As measured, Al0.25Ga0.75N (alloy, amorphous) has an optical gap of 4.1 eV (film, from transmission cutoff near 300 nm, UV-visible transmission). When Ga3AlN4 (Amm2) (+3% uniaxial strain along [001]) is calculated with DFT-PBEsol, the computed band gap is 2.07 eV.
When AgGa11Sn (C2/m) is calculated with DFT-r2SCAN, the width of hyperbolic range is 0.00 eV and the mean interband ε2 from 800 to 2500 nm is 120.
We ran DFT-PBEsol on PdCo2SiO4 (Fmm2, No. 42) and found that its largest spin moment on one atom is 2.321 μB.
When BaZrO3 (barium zirconium oxide) (I4/mcm, No. 140) (+3% biaxial strain in the (001) plane) is calculated with HSE06+BSE, the refractive index at 589 nm with excitons is 2.241.
When RuAgO3 (R-3, No. 148) is calculated with r2SCAN shifted to the HSE06 gap, the refractive index at long wavelengths is 3.24, the electronic permittivity is 10.5, the refractive index at 589 nm is 3.94, the birefringence at long wavelengths is 0.392, the birefringence at 589 nm is 0.729 and the onset of direct absorption at 1 per μm is 1.62 eV.
We ran r2SCAN+rVV10 on a-(HfO2)0.663(ZrO2)0.284(Y2O3)0.053 (remark: a learned potential made the glass) and found that its Cahill-Pohl minimum thermal conductivity at 300 K is 0.95 W/(m K), its Cahill-Pohl minimum thermal conductivity at high temperature is 1.1 W/(m K), its longitudinal speed of sound is 4.97 km/s and its transverse speed of sound is 2.65 km/s.
When a neutral Co vacancy in BaCoP2O7 (P-1) (Co-rich) is calculated with r2SCAN+U, the change of net moment is 3 μB.
When L10 PtV is calculated with PET-OMat-S (machine-learned potential), the lowest optical phonon at the zone centre (negative if imaginary) is 166.9 cm⁻¹.
We ran r2SCAN + spin-orbit coupling on mobile holes (h⁺) in TeSeO (P21/m, No. 11) and found that its highest power factor over relaxation time (300 K) is 7.2 ×10¹⁰ W/(m K² s), its highest power factor over relaxation time (600 K) is 25 ×10¹⁰ W/(m K² s) and its highest power factor over relaxation time (900 K) is 47 ×10¹⁰ W/(m K² s).
We ran DFT-r2SCAN on Rh5GaS8 (F-43m, No. 216) and found that its field gradient Vzz (Ga) is 0.46 ×10²¹ V/m², its field gradient's asymmetry (Ga) is 0.00, its quadrupole coupling size (Ga) is 1.89 MHz and its highest NQR line (Ga) is 0.946 MHz.
We ran DFT-HSE06 on AuRbF6 (R-3m, No. 166) (remark: doubtful) and found that its mean electron mass is 3.11 m_e.
We ran DFT-r2SCAN on Rh2ScSi (Cmcm, No. 63) and found that its absorption of a small sphere in water (400 to 700 nm) is 14 μm²/μm³ and its absorption of a small sphere in water (700 to 1350 nm) is 6.9 μm²/μm³.
When CoCaP2O7 (P21/c, No. 14) is calculated with r2SCAN+U, the computed band gap is 3.87 eV.
We ran DFT-r2SCAN on Ta3Al2Si4 (C2) and found that its electrons per atom (filled shells, Ta 5d) is 4.3, its band centre from the Fermi level (filled shells, Ta 5d) is -2.35 eV, its electrons per atom (filled shells, Al 3p) is 2.1, its band centre from the Fermi level (filled shells, Al 3p) is -3.96 eV, its electrons per atom (filled shells, Si 3p) is 2.7 and its band centre from the Fermi level (filled shells, Si 3p) is -3.71 eV.
We ran DFT-r2SCAN on ordered MnAs0.5P0.5 (P-6m2, No. 187) and found that its electrons per atom (filled shells, Mn 3d) is 5.6, its band centre from the Fermi level (filled shells, Mn 3d) is -3.34 eV, its electrons per atom (filled shells, As 4s) is 1.7, its band centre from the Fermi level (filled shells, As 4s) is -11.77 eV, its electrons per atom (filled shells, As 4p) is 3.9 and its band centre from the Fermi level (filled shells, As 4p) is -3.99 eV.
We ran DFT-r2SCAN on CoYC2 (Amm2, No. 38) and found that its colour CIELAB (L*) is 65, its colour CIELAB (a*) is 3, its colour CIELAB (b*) is -6 and its colour CIELAB (C*) is 7.
When Sc2O2S (P63/mmc) is calculated with DFT-r2SCAN, the field gradient Vzz (Sc) is 0.68 ×10²¹ V/m², the field gradient's asymmetry (Sc) is 0.00, the quadrupole coupling size (Sc) is 3.59 MHz, the highest NQR line (Sc) is 0.770 MHz, the field gradient Vzz (O) is -1.79 ×10²¹ V/m² and the field gradient's asymmetry (O) is 0.00.
When BiTeO4 (Cc, No. 9) is calculated with r2SCAN+rVV10, the lowest optical vibration at Γ is 57 cm⁻¹ and the highest vibration at Γ, with the longitudinal shift is 756 cm⁻¹.
When ScRhGaAl4 (P4/mmm) is calculated with DFT-HSE06, the bulk modulus is 108 GPa.
When Au3Pd8Fe (P-1, No. 2) is calculated with DFT-r2SCAN, the nearest neighbours (Pd–Pd) is 2.69 Å, the nearest neighbours (Fe–Pd) is 2.72 Å and the nearest neighbours (Pd–Au) is 2.75 Å.
We ran DFT-r2SCAN on SrYHf2N4 (Imma) and found that its width of the clear window above the lowest plasmon is 0.73 eV, its width of the hyperbolic range of photon energy is 0.00 eV, its chroma C* is 25, its lightness L* is 39, its redness a* is -8 and its yellowness b* is -24.
When Ba3YSe4 (Cmmm) is calculated with r2SCAN+rVV10, the resistivity times mean free path along worst axis is 38.8 ×10⁻¹⁶ Ω m².
We ran DFT-r2SCAN on amorphous Ta63Zr37 (remark: a learned potential made the glass; some cells are partly ordered) and found that its harmonic heat capacity (500 K) is 0.167 J/(g K) and its harmonic heat capacity (600 K) is 0.167 J/(g K).
When NbGeAs (P4/nmm, No. 129) is calculated with DFT-r2SCAN, the energy of formation is -0.51 eV/atom.